DFT (PBEsol) gives Mg2PN3 (Cmc21) (temperature: 300) a κ_lat,c (300 K, BTE, PBEsol) of 29.59 W/m·K.